- Nb2Se9 (P-1), Br on Se's site, site 2i at 0.23 0.43 0.09, in the growth that favours it most: r²SCAN+rVV10 with HSE06 band edges (remark: further charges may be stable) formation energy (charge -1, Fermi level at VBM) 1.28 eV
- Zn2SnGeN4 (I-4), -0.5% uniaxial strain along [001]: r2SCAN cell volume per atom 12.4 Å³/atom
- Pt10PdAu (C2/m): PET-OMat-S (machine-learned potential) E_f 0.01 eV per atom
- Ba2ScSbO6 (Fm-3m), Zr on Sc's site, in the growth that favours it most: r²SCAN with HSE06 band edges formation energy (charge +1, Fermi level at VBM) -3.10 eV